First-principles data

SCAN predicts that CuAu-I AlGaAs2 has a unit cell volume of 91.35 Å³ and a number of atoms in the cell of 4.